compound  symmetry  system  functional  remark  average electron effective mass [mₑ]
C5Cl2BrI2N  P21/c  -  DFT (LDA)  -  0.90
Si2C3  C2/m  [100] axis strained uniaxially by +2%  TASK  -  0.54
NiAl2S4  Imma  -  DFT-r2SCAN  -  1.30
TlPb2Ta3O10  P4/mmm  -  DFT-r2SCAN  -  0.46
Na2CoCl2F2  C2/m  -  r2SCAN+U  -  25.00
Co3FeO8  Cc  -  r2SCAN+U  -  4.90
K2TlInO4  P2/m  -  DFT-PBEsol  -  0.30
BiPoI  P3m1  -  r2SCAN+rVV10  -  0.22
cesium tetrafluoroaurate  Immm  -  DFT-r2SCAN  -  3.80
LiV2O6H  C2/c  -  DFT-r2SCAN  -  3.70
BaRhNbO6  C2  -  DFT-r2SCAN  -  24.00
Zn6Se4TeS  C222  -  DFT-r2SCAN  -  0.13
C18H9Cl2N3O3  P-1  -  r2SCAN+rVV10  -  41.00
NbV2O6  P1  -  r2SCAN+U  -  5.40
FrGa3  I-4m2  -  DFT-r2SCAN  -  0.14
Cs2RbCd2Br7  I4/mmm  -  r2SCAN+rVV10  -  0.40
Cs4Be3O5  C2/c  -  DFT-r2SCAN  -  0.45
K2CuBr3  Pnma  -  r2SCAN+rVV10  -  0.36
CsRbPb2As2  P3m1  -  r2SCAN+rVV10  -  0.32
La4Ti3O12  R-3  +1.6% biaxial (0001) strain at constant perpendicular cell length  DFT-PBEsol  doubtful  1.94
Sr2CoSbO6  I4/mmm  -  r2SCAN+U  -  9.50
Na3Pa2TaN6  C2/m  -  DFT-r2SCAN  -  1.20
AgAlSe2  Pna21  on the lattice of AgAlS2  DFT-HSE06  doubtful: a control may not isolate what it is meant to, or may not be quite as described  0.21